DFT results

LDA+U gives Ca2MnS3 (P-3m1) (remark: not the ground state) a CBM effective mass of 0.40 m_e.
r2SCAN+rVV10 predicts that Pt2SnO6 (C2/m) has a CBM effective mass of 1.10 m_e.
r2SCAN+rVV10 gives CH3NH3SnI3 (Pm, monoclinic) a CBM effective mass of 0.23 m_e.
r2SCAN+rVV10 gives C12H20Cl2N2OPt (P-1) a CBM effective mass of 5.20 m_e.
mBJ gives Cd3HgTe4 (Pmm2) a CBM effective mass of 0.11 m_e.
DFT-r2SCAN predicts that Al2Si2O7 (C2/c, monoclinic) has a CBM effective mass of 0.45 m_e.
DFT-r2SCAN predicts that Si2CN4 (Aea2, orthorhombic) (+1% [010] uniaxial strain, lateral dimensions fixed) has a CBM effective mass of 0.98 m_e.
r2SCAN+rVV10, without spin-orbit coupling, over all directions gives KScS2 (potassium scandium sulfide) (R-3m, rhombohedral) a CBM effective mass of 0.73 m_e.
rev-vdW-DF2 gives MgAl2GeO6 (P-3m1) (-2.4% biaxial strain in the (0001) plane) (remark: doubtful: the gap is so narrow that the bands may be inverted) a CBM effective mass of 0.44 m_e.
r2SCAN+rVV10 predicts that K2Cr2UTe6 (C2/m) has a CBM effective mass of 1.20 m_e.
r2SCAN+D4 predicts that Sr4As2ClBr (P2/m, monoclinic) (remark: doubtful) has a CBM effective mass of 0.44 m_e.
r2SCAN+rVV10 predicts that (H3O)2H2P2O6 (Pccn, orthorhombic) has a CBM effective mass of 1.20 m_e.
r2SCAN+rVV10 gives BiHgO2Br (P21/m, monoclinic) a CBM effective mass of 0.76 m_e.
r2SCAN+rVV10 predicts that C11H14N2O6S (P21, monoclinic) has a CBM effective mass of 3.00 m_e.
r2SCAN+U+rVV10 predicts that NaVCl4 (sodium vanadium chloride) (C2/c, monoclinic) has a CBM effective mass of 5.80 m_e.
HSE06+D3 predicts that C5H5FIN (P21/m, monoclinic) (at 3 GPa) has a CBM effective mass of 1.24 m_e.
r2SCAN+rVV10 gives BiSbSeBr (R-3m, rhombohedral) a CBM effective mass of 0.26 m_e.
r2SCAN+rVV10 gives Cs2SiCl6 (Fm-3m, cubic) a CBM effective mass of 0.64 m_e.